Simulation summary

Sr$_{2}$AuSi [P2$_{1}$/m]
functional: DFT (r2SCAN)
electronic density of states N(E$_{F}$) with SO coupling: 0.53 per eV per atom

La$_{5}$Au$_{2}$Bi [I4/mcm]
functional: DFT (r2SCAN)
electronic density of states N(E$_{F}$) with SO coupling: 0.92 per eV per atom

Y$_{4}$AuGe$_{8}$ [Pmm2]
functional: DFT (r2SCAN)
electronic density of states N(E$_{F}$) with SO coupling: 0.27 per eV per atom

EuAu$_{2}$Ge$_{2}$ [I4/mmm]
functional: DFT (r2SCAN)
electronic density of states N(E$_{F}$) with SO coupling: 0.55 per eV per atom